DFT results

With r²SCAN+U, we obtain for Ca2Mn(PO4)2·2H2O [P-1] a CBM effective mass of 0.50 m0.
With r²SCAN+rVV10, we obtain for Ag(NH3)I [P21/m, No. 11] a CBM effective mass of 0.32 m0.
With r²SCAN+D3(BJ), we obtain for Sn4Se5S3 [Pm] (remark: doubtful) a CBM effective mass of 0.48 m0.
Calculations on Pb2Ge3Se5 [R-3m, No. 166] with AK13 (remark: doubtful) yield a CBM effective mass of 0.18 m0.